Computed values

- Ca$_2$PdAs$_2$ (space group C2/m): r2SCAN C$_{44}$ 29.7 GPa, C$_{55}$ 38.1 GPa, C$_{66}$ 27.7 GPa, C$_{15}$ -10.9 GPa, C$_{25}$ -6.3 GPa, C$_{35}$ -22.3 GPa
- Sb$_{10}$S$_3$ (space group R-3m): r2SCAN+rVV10 C$_{11}$ 98.2 GPa, C$_{12}$ 34.6 GPa, C$_{13}$ 27.0 GPa, C$_{33}$ 33.5 GPa, C$_{44}$ 33.3 GPa, C$_{14}$ 16.5 GPa
- SiTe (silicon monotelluride) (space group C2): r2SCAN+rVV10 and r2SCAN C$_{46}$ 2.6 GPa
- TaAu$_4$Zn$_5$ (space group P4/mmm): r2SCAN C$_{11}$ 194 GPa, C$_{12}$ 115 GPa, C$_{13}$ 133 GPa, C$_{33}$ 154 GPa, C$_{44}$ 59.4 GPa, C$_{66}$ 35.5 GPa
- Mg$_6$ZnMnO$_8$ (space group P4/mmm): r2SCAN+U C$_{11}$ 286 GPa, C$_{12}$ 109 GPa, C$_{13}$ 108 GPa, C$_{33}$ 288 GPa, C$_{44}$ 132 GPa, C$_{66}$ 133 GPa
- Zr$_3$Au$_2$In (space group P4/mmm): r2SCAN C$_{11}$ 128 GPa, C$_{12}$ 94.4 GPa, C$_{13}$ 105 GPa, C$_{33}$ 181 GPa, C$_{44}$ 73.0 GPa, C$_{66}$ 39.0 GPa
- NiSbSe$_4$ (space group P2/m): r2SCAN+rVV10 C$_{11}$ 116 GPa, C$_{12}$ 33.7 GPa, C$_{13}$ 20.9 GPa, C$_{22}$ 126 GPa, C$_{23}$ 17.9 GPa, C$_{33}$ 36.6 GPa
- LaMn$_3$Sc$_4$O$_{12}$ (space group Im-3): r2SCAN+U C$_{11}$ 316 GPa, C$_{12}$ 125 GPa, C$_{44}$ 96.2 GPa
- Pd$_4$AuSb (space group C2/m): r2SCAN C$_{46}$ -1.0 GPa
- La$_2$SiO$_4$I$_2$ (space group P-1): r2SCAN+rVV10 C$_{44}$ 9.9 GPa, C$_{55}$ 6.7 GPa, C$_{66}$ 30.7 GPa, C$_{14}$ -4.9 GPa, C$_{15}$ 2.0 GPa, C$_{16}$ 0.4 GPa
- C$_6$H$_7$N$_3$ (space group P2$_1$/c): r2SCAN+rVV10 C$_{46}$ 0.1 GPa
- La$_2$CrB$_{10}$ (space group Pbam): r2SCAN C$_{44}$ 115 GPa, C$_{55}$ 115 GPa, C$_{66}$ 196 GPa